formula & space group & theory & result \\
\hline
Fe2Ni2Ga & R-3m & DFT-r2SCAN & interband ε2 (3 eV) 10; interband ε2 (5 eV) 6.4 \\
intermetallic Zr$_4$CuZn & P4/mmm & DFT-r2SCAN & interband ε2 (3 eV) 14; interband ε2 (5 eV) 9.1 \\
intermetallic Mg$_2$Ni & Fddd & DFT-r2SCAN & interband ε2 (3 eV) 12; interband ε2 (5 eV) 2.9 \\
La2Ni3Ge5 & Ibam & DFT-r2SCAN & interband ε2 (0.5 eV) 82; interband ε2 (0.75 eV) 44; interband ε2 (1 eV) 29; interband ε2 (1.25 eV) 24; interband ε2 (1.5 eV) 21; interband ε2 (2 eV) 19 \\
copper tin sulfide Cu$_5$Sn$_2$S$_7$ & C2 & DFT-r2SCAN & interband ε2 (0.5 eV) 14; interband ε2 (0.75 eV) 4.0; interband ε2 (1 eV) 1.4; interband ε2 (1.25 eV) 1.1; interband ε2 (1.5 eV) 4.8; interband ε2 (2 eV) 4.8 \\
intermetallic Mg$_2$PtZn & Cmcm & DFT-r2SCAN & interband ε2 (3 eV) 8.1; interband ε2 (5 eV) 4.7 \\
La2AgZn2 & C2/m & DFT-r2SCAN & interband ε2 (3 eV) 7.1; interband ε2 (5 eV) 4.8 \\
Sr3Pt2Sb4 & C2/m & r2SCAN+rVV10 & interband ε2 (3 eV) 14; interband ε2 (5 eV) 6.8 \\
MgTi2Pt2CuZn2 & P-4m2 & DFT-r2SCAN & interband ε2 (0.5 eV) 17; interband ε2 (0.75 eV) 5.9; interband ε2 (1 eV) 16; interband ε2 (1.25 eV) 19; interband ε2 (1.5 eV) 31; interband ε2 (2 eV) 28 \\
barium ytterbium cadmium phosphide BaYbCdP$_2$ & Cmc2$_1$ & r2SCAN+rVV10 & interband ε2 (3 eV) 10; interband ε2 (5 eV) 9.5 \\
titanium indium carbide Ti$_4$InC$_3$ & P6$_3$/mmc & DFT-r2SCAN & interband ε2 (0.5 eV) 40; interband ε2 (0.75 eV) 28; interband ε2 (1 eV) 21; interband ε2 (1.25 eV) 21; interband ε2 (1.5 eV) 25; interband ε2 (2 eV) 22 \\
intermetallic YNi$_2$Al$_3$ & P6/mmm & DFT-r2SCAN & interband ε2 (3 eV) 12; interband ε2 (5 eV) 8.1 \\
intermetallic YScNiRh & F$\bar{4}$3m & DFT-r2SCAN & interband ε2 (3 eV) 10; interband ε2 (5 eV) 7.9 \\
erbium palladium antimonide Er$_3$Pd$_8$Sb$_4$ & Fm$\bar{3}$m & DFT-r2SCAN & interband ε2 (0.5 eV) 66; interband ε2 (0.75 eV) 41; interband ε2 (1 eV) 40; interband ε2 (1.25 eV) 29; interband ε2 (1.5 eV) 17; interband ε2 (2 eV) 13 \\
intermetallic La$_2$Pd$_4$CuSn$_3$ & P$\bar{4}$m2 & DFT-r2SCAN & interband ε2 (0.5 eV) 84; interband ε2 (0.75 eV) 37; interband ε2 (1 eV) 23; interband ε2 (1.25 eV) 18; interband ε2 (1.5 eV) 14; interband ε2 (2 eV) 13 \\
barium gold zinc germanide Ba$_2$Au$_3$ZnGe$_4$ & P$\bar{4}$m2 & DFT-r2SCAN & interband ε2 (0.5 eV) 56; interband ε2 (0.75 eV) 29; interband ε2 (1 eV) 20; interband ε2 (1.25 eV) 19; interband ε2 (1.5 eV) 18; interband ε2 (2 eV) 12 \\
lanthanum nickel platinum silicide La$_2$Ni$_3$PtSi$_4$ & P$\bar{4}$m2 & DFT-r2SCAN & interband ε2 (0.5 eV) 50; interband ε2 (0.75 eV) 33; interband ε2 (1 eV) 25; interband ε2 (1.25 eV) 19; interband ε2 (1.5 eV) 17; interband ε2 (2 eV) 13 \\
hafnium zinc carbide Hf$_2$ZnC & R3m & DFT-r2SCAN & interband ε2 (0.5 eV) 58; interband ε2 (0.75 eV) 32; interband ε2 (1 eV) 24; interband ε2 (1.25 eV) 34; interband ε2 (1.5 eV) 20; interband ε2 (2 eV) 12 \\
Hf8Co2Pt & C2/m & DFT-r2SCAN & interband ε2 (3 eV) 17; interband ε2 (5 eV) 9.7 \\
Y$_4$C$_2$F & Imma & DFT-r2SCAN & interband ε2 (3 eV) 5.7; interband ε2 (5 eV) 5.2 \\
strontium nickel arsenide Sr$_3$Ni$_2$As$_3$ & Cmcm & DFT-r2SCAN & interband ε2 (0.5 eV) 11; interband ε2 (0.75 eV) 13; interband ε2 (1 eV) 8.7; interband ε2 (1.25 eV) 12; interband ε2 (1.5 eV) 16; interband ε2 (2 eV) 13 \\
intermetallic Ca$_3$LaIn$_4$ & R$\bar{3}$m & DFT-r2SCAN & interband ε2 (0.5 eV) 47; interband ε2 (0.75 eV) 24; interband ε2 (1 eV) 17; interband ε2 (1.25 eV) 19; interband ε2 (1.5 eV) 24; interband ε2 (2 eV) 20 \\
ScAu4Al3 & R-3m & DFT-r2SCAN & interband ε2 (0.5 eV) 72; interband ε2 (0.75 eV) 61; interband ε2 (1 eV) 45; interband ε2 (1.25 eV) 33; interband ε2 (1.5 eV) 26; interband ε2 (2 eV) 19 \\
intermetallic HoAl$_3$ & R$\bar{3}$m & DFT-r2SCAN & interband ε2 (3 eV) 22; interband ε2 (5 eV) 7.7 \\
intermetallic Mg$_2$Ga$_8$Al & P4/mmm & DFT-r2SCAN & interband ε2 (0.5 eV) 153; interband ε2 (0.75 eV) 110; interband ε2 (1 eV) 84; interband ε2 (1.25 eV) 51; interband ε2 (1.5 eV) 50; interband ε2 (2 eV) 26 \\
strontium calcium tin nitride Sr$_2$Ca$_5$Sn$_3$N$_2$ & Cmmm & DFT-r2SCAN & interband ε2 (0.5 eV) 7.7; interband ε2 (0.75 eV) 6.1; interband ε2 (1 eV) 5.7; interband ε2 (1.25 eV) 7.5; interband ε2 (1.5 eV) 11; interband ε2 (2 eV) 9.0 \\
Rh6B2P & C2/m & DFT-r2SCAN & interband ε2 (0.5 eV) 65; interband ε2 (0.75 eV) 35; interband ε2 (1 eV) 32; interband ε2 (1.25 eV) 29; interband ε2 (1.5 eV) 29; interband ε2 (2 eV) 17 \\
Fe3Ni2 & P4/mmm & DFT-r2SCAN & interband ε2 (3 eV) 15; interband ε2 (5 eV) 5.5 \\
intermetallic V$_2$Ru & I4/mmm & DFT-r2SCAN & interband ε2 (0.5 eV) 78; interband ε2 (0.75 eV) 34; interband ε2 (1 eV) 30; interband ε2 (1.25 eV) 25; interband ε2 (1.5 eV) 28; interband ε2 (2 eV) 36 \\
CoNiIr2 & C2/m & DFT-r2SCAN & interband ε2 (0.5 eV) 105; interband ε2 (0.75 eV) 87; interband ε2 (1 eV) 58; interband ε2 (1.25 eV) 47; interband ε2 (1.5 eV) 41; interband ε2 (2 eV) 26 \\
intermetallic MgIrGa$_4$ & C2/m & DFT-r2SCAN & interband ε2 (0.5 eV) 58; interband ε2 (0.75 eV) 37; interband ε2 (1 eV) 34; interband ε2 (1.25 eV) 29; interband ε2 (1.5 eV) 26; interband ε2 (2 eV) 23 \\
Zr2GaN & P63/mmc & DFT-r2SCAN & interband ε2 (3 eV) 13; interband ε2 (5 eV) 6.7 \\